| formula | symmetry | case | method | remark | result |
|---|---|---|---|---|---|
| CaN₂SnZn | P2₁/m | - | r²SCAN | - | volume 15 Å³ per atom |
| Bi2ZnFeO6 | R3 | - | HSE | - | sizes of the largest moments within atomic spheres (Fe) 3.95 μB; sizes of the largest moments within atomic spheres (O) 0.25 μB; sizes of the largest moments within atomic spheres (Bi) 0.10 μB |
| B₂CPt₂Y | I4/mmm | - | r²SCAN | - | mean phonon frequency (Y) 118 cm-1; mean phonon frequency (Pt) 129 cm-1; mean phonon frequency (B) 518 cm-1; mean phonon frequency (C) 585 cm-1 |
| B₂CaSe₆Sr₂ | C2/m | - | WC | - | calculated band gap 1.3 eV |
| tetragonal perovskite O₃PbTi | - | Cr interstitial | r2SCAN with HSE06 band edges | further charges may be stable | emission width at 300 K (electron capture at charge +3) 0.48 eV |
| Ba₂Ir₃LaO₁₂ | R-3m | - | r²SCAN | - | elastic constant (C11) 208 GPa; elastic constant (C12) 98.1 GPa; elastic constant (C13) 60.9 GPa; elastic constant (C33) 179 GPa; elastic constant (C44) 39.3 GPa; elastic constant (C14) 2.0 GPa |
| La₂RhTe | R-3m | - | r2SCAN+rVV10 | - | electrons per atom (filled shells, La 5d) 2.0; band centre from the Fermi level (filled shells, La 5d) -2.49 eV; electrons per atom (filled shells, La 4f) 0.2; band centre from the Fermi level (filled shells, La 4f) -2.09 eV; electrons per atom (filled shells, Rh 4d) 8.4; band centre from the Fermi level (filled shells, Rh 4d) -2.40 eV |
| WC-type BRu | - | - | HSE | - | lowest optical phonon at the zone centre (negative if imaginary) 543.5 cm⁻¹ |
| SSe₅Sn₂Ti | P3m1 | same cell size and shape as HfSn₂SSe₅ | SCAN | - | mean electron effective mass 0.44 electron masses |
| B₄Mo₂NbV | Amm2 | B-site Ga (site 1 of 3), 1-in-12 replacement | HSE | - | substitution energy 3.2 eV |
| Sr3Mo2N6 | Imm2 | electrons | r2SCAN + SOC | - | Seebeck coefficient at 600 K (doping 1e+18 per cm³) -597 μV/K; Seebeck coefficient at 600 K (doping 1e+19 per cm³) -399 μV/K; Seebeck coefficient at 600 K (doping 1e+20 per cm³) -207 μV/K; Seebeck coefficient at 600 K (doping 1e+21 per cm³) -65 μV/K |
| BaAl₂Ge₁.₅Si₀.₅ | I4/mmm | random alloy | r²SCAN | - | formation energy -0.5 eV per atom |